Calculated properties

Crystal & Space group & Method & Result \\
\hline
CaMnSn & P4/nmm & DFT-r2SCAN & cell volume V 150.9 Å³; number of formula units Z 2 \\
CdPb3S2Te2 & Pmmm & DFT-PBEsol & cell volume V (Z = 1) 227.7 Å³ \\
N6Ti5Zr & C2/m & DFT-r2SCAN & cell volume V (Z = 2) 238.8 Å³ \\
AlMo3 & Immm & PET-OMat-S (machine-learned potential) & cell volume V 124.3 Å³; number of atoms in the cell 8; volume per atom 15.54 Å³ \\
Bi2Sb2Se3 & R-3m & r2SCAN+D4 & cell volume V (hexagonal axes, 21 atoms) 619.3 Å³; volume per atom 29.49 Å³ \\
ClF2Na & R-3m & DFT-PBEsol & cell volume V (hexagonal axes) 205.5 Å³; number of atoms in the cell 12 \\
Ta4Cr & R-3m & DFT-HSE06 & cell volume V (hexagonal axes, 15 atoms) 251.3 Å³; volume per atom 16.76 Å³ \\
Ca6Zn2N & Fm-3m & DFT-HSE06 & cell volume V 1014 Å³; number of formula units Z 4; volume per atom 28.16 Å³ \\